Calculated properties

According to r2SCAN, Mn4Co8SnPb3 (Pm-3m) (+1.6% uniaxial strain along [001]) has a magnetic moment per atom of 1.3 μ_B/atom.
At the LDA level, MoIrCo2 (No. 40) shows a magnetic moment per atom of 0.1 μ_B/atom.
According to r2SCAN+rVV10, Au3SbS3 (No. 161) has a magnetic moment per atom of 0.0 μ_B/atom.
At the HSE06+D3 level, orthorhombic polyethylene (CH2) shows a magnetic moment per atom of 0.0 μ_B/atom.
At the r2SCAN+rVV10 level, Chevrel-phase Mo3Se4 shows a magnetic moment per atom of 0.0 μ_B/atom.
According to r2SCANh, Be2C (P63/mmc) has a magnetic moment per atom of 0.0 μ_B/atom.
At the r2SCAN level, TiTaSn (No. 139) shows a magnetic moment per atom of 0.0 μ_B/atom.
According to BEEF-vdW, Y2CoCuO6 (No. 148) has a magnetic moment per atom of 0.2 μ_B/atom.
According to r2SCAN, Ca8Gd15MnO32 (No. 12) (remark: the magnetic order is undecided) has a magnetic moment per atom of 0.3 μ_B/atom.
According to r2SCAN+rVV10, Sn3Ta2NbSe6 (P63) has a magnetic moment per atom of 0.0 μ_B/atom.
According to r2SCAN, Mg2AlTi9N12 (P-3m1) has a magnetic moment per atom of 0.0 μ_B/atom.
At the optB88-vdW+U level, Pu2O2S (P-3m1) (+0.8% uniaxial strain along [0001]) shows a magnetic moment per atom of 2.0 μ_B/atom.
According to r2SCAN, ZrTiSn (I4/mmm) has a magnetic moment per atom of 0.0 μ_B/atom.
At the r2SCAN level, Gd6Al2GeS14 (No. 143) shows a magnetic moment per atom of 0.0 μ_B/atom.
According to r2SCAN+U, Li4Cr3Nb2V3O16 (No. 8) has a magnetic moment per atom of 0.0 μ_B/atom.
According to PBEsol, Ag3TeSe2 (No. 44) has a magnetic moment per atom of 0.0 μ_B/atom.
According to r2SCAN, Y3CoCu2 (No. 62) has a magnetic moment per atom of 0.0 μ_B/atom.
At the r2SCAN level, CoAgAl2 (No. 164) shows a magnetic moment per atom of 0.3 μ_B/atom.
At the r2SCAN level, NaNb6Te8 (No. 147) shows a magnetic moment per atom of 0.0 μ_B/atom.
At the r2SCAN+rVV10 level, Nb4H3S8 (No. 187) shows a magnetic moment per atom of 0.0 μ_B/atom.
At the PBEsol+SOC level, AgErS2 (R-3m) (on the lattice of KErS2) shows a magnetic moment per atom of 0.7 μ_B/atom.
According to r2SCAN, Hf2VCr3 (No. 166) has a magnetic moment per atom of 0.0 μ_B/atom.
At the r2SCAN+U level, BaLaFeO4 (Pnma) shows a magnetic moment per atom of 0.0 μ_B/atom.
At the r2SCAN level, Nb18CrGa11 (No. 5) shows a magnetic moment per atom of 0.0 μ_B/atom.